Within PBEsol, BiPS (Pnma) is found to have a volume of the unit cell of 261.2 Å³ and a number of atoms in the cell of 12.

In₂N₅Sc₂Y (#160) was studied in PBEsol0, where its conventional cell volume (hexagonal axes) equals 363.8 Å³, its number of formula units Z equals 3 and its volume per atom equals 12.13 Å³.

Within vdW-DF2, Mn4GeC2As (P-6m2) is found to have a cell volume V (Z = 1) of 97.31 Å³.

CsTiF4 (Pmma) was studied in r2SCAN+rVV10, where its volume of the unit cell equals 202.7 Å³ and its number of atoms in the cell equals 12.

Within PBEsol, D03 Fe₃Ni is found to have a volume of the conventional unit cell (Z = 4) of 177.5 Å³ and a volume per atom of 11.10 Å³.

Within r2SCAN+U, CuFe₂O₂₄P₆Ti₃ (#1) is found to have a conventional cell volume of 437.8 Å³ and a number of formula units Z of 1.

Within r2SCAN, InTa₂ (#139) is found to have a cell volume V (6 atoms) of 114.8 Å³.

hcp Mg was studied in PBEsol, where its unit cell volume equals 44.99 Å³ and its number of atoms in the cell equals 2.